DFT results

Within PBEsol, tetragonal KRbP6 in P4/mcc, No. 124 is found to have a relative energy vs. I422 ordering of -2.054 meV per atom.